Simulation summary

crystal  symmetry  system  functional  remark  result
BiFe2O6Sc  R3  at 300 K  r²SCAN+U  -  lattice thermal conductivity within one 100 nm grain (a) 2.7 W/(m K); lattice thermal conductivity within one 100 nm grain (b) 2.7 W/(m K); lattice thermal conductivity within one 100 nm grain (c) 2.4 W/(m K)
Ba2MnSe2Te  Pnma  -  r²SCAN+rVV10  -  bulk over shear modulus 1.83; longitudinal sound speed 3.58 km/s; transverse sound speed 2.01 km/s; mean sound speed 2.24 km/s; Debye temperature 210 K; minimum lattice thermal conductivity 0.42 W/(m K)
Ba3SeTe2  Immm  holes  r²SCAN+SOC  -  Seebeck coefficient at 300 K (doping 1e+18 per cm³) 466 μV/K; Seebeck coefficient at 300 K (doping 1e+19 per cm³) 279 μV/K; Seebeck coefficient at 300 K (doping 1e+20 per cm³) 133 μV/K; Seebeck coefficient at 300 K (doping 1e+21 per cm³) 52 μV/K
Fe2TeO6  P42/mnm  -  r²SCAN+U  -  vibrational free energy (50 K) 73 meV/atom; vibrational free energy (100 K) 72 meV/atom; vibrational free energy (200 K) 65 meV/atom; vibrational free energy (298 K) 52 meV/atom; vibrational free energy (600 K) -24 meV/atom; vibrational free energy (1000 K) -180 meV/atom
Ir2La8Rh3  C2/m  -  r2SCAN  -  net spin moment (with spin-orbit coupling) 0.33 μB per formula unit
Ag5InF8  C2/m  -  r²SCAN shifted to the HSE06 gap  -  computed onset above band gap 0.40 eV; onset of direct absorption at 10 per μm 5.64 eV; direct absorption at 589 nm 0.00 per μm; efficiency of an ideal solar cell 0.5 μm thick by direct absorption 8.3 %
ordered SrZn0.5Cd1.5AlSi  C2  -  SG4  -  formation energy -0.26 eV per atom
Pt2Sn4Y3  C2/m  -  r2SCAN  -  interband ε2 (3 eV) 13; interband ε2 (5 eV) 8.3
Bi5S2Se5  C2/m  -  r²SCAN+rVV10  -  elongation of the equilibrium shape 1.05; flatness of the equilibrium shape 1.22; share of the equilibrium shape on its main form of face 23 %; mean surface energy of the equilibrium shape 0.38 J/m²; formation energy of a 5 nm particle -0.285 eV per atom; sphericity of the equilibrium shape 0.93
Ca2Mn3CuGe4  P-4m2  (101) surface, ending in half a plane of Ca over MnCu  r2SCAN  -  work function 3.02 eV
O4Pt3Sr  Pm-3n  -  r2SCAN  -  absorption of a small sphere in water (400 to 700 nm) 18 μm²/μm³; absorption of a small sphere in water (700 to 1350 nm) 8.0 μm²/μm³
Nd2Re3Si5  P4/mnc  -  r2SCAN  -  states at Fermi level with spin-orbit coupling 0.36 per eV per atom
Al3Zr4  P6/mmm  -  r2SCAN  -  unscreened plasma energy of free electrons 3.92 eV; least unscreened plasma energy over polarisations 3.30 eV; lowest plasmon 16.34 eV; plasmonic quality −ε1/ε2 at 633 nm 0.16; sunlight absorbed by an opaque piece 39 %; daylight through a 10 nm film 20 %
Cu2F9HgTl3  C2  -  r²SCAN+U  -  nearest neighbours (Cu–F) 1.90 Å; nearest neighbours (Hg–F) 2.25 Å; nearest neighbours (Tl–F) 2.75 Å
a-Ge0.33As0.06Te0.61  -  -  r²SCAN+D3  a learned potential made the glass  computed gap without tail states 0.984 eV
CuMn3O16P4(001)  Pm  top layer O, then P, O, 2 O and Cu and, on the other side, top layer O, then P, O, 2 O and Mn  r2SCAN  The work function lies outside the usual range, so it may be wrong  mean surface energy 1.13 J/m²; mean tensile surface stress averaged over directions 1.6 N/m
MgZnSi2As4  I-4  -  r2SCAN  without LO-TO splitting  highest zone-center phonon 392 cm⁻¹
Ni9O14  C2/m  -  r²SCAN+U  -  formation energy -0.89 eV per atom
CdS2SeZn2  I-4m2  on the lattice of MgZn2S2Se  DD-r²SCANH  -  computed smallest direct gap 2.911 eV
CrIr2Zn2  I4/mmm  -  r2SCAN  -  elastic constant (C11) 274 GPa; elastic constant (C12) 150 GPa; elastic constant (C13) 173 GPa; elastic constant (C33) 214 GPa; elastic constant (C44) 148 GPa; elastic constant (C66) 147 GPa
Zr2Pt4Zn3  C2/m  -  r2SCAN  -  formation energy -0.84 eV per atom
fergusonite O4TaY  C2/c  at 4.5 GPa  r2SCAN  -  lowest optical phonon at the zone centre (negative if imaginary) 119.8 cm⁻¹
In4Y5  P63/mcm  -  r2SCAN  -  electrons per atom (filled shells, Y 4d) 2.0; band centre from the Fermi level (filled shells, Y 4d) -1.62 eV; electrons per atom (filled shells, In 5s) 1.2; band centre from the Fermi level (filled shells, In 5s) -5.57 eV; electrons per atom (filled shells, In 5p) 2.3; band centre from the Fermi level (filled shells, In 5p) -1.70 eV
Ba2F2MnS3  Pnma  -  r2SCAN  -  site moments (Mn) 2.78 μB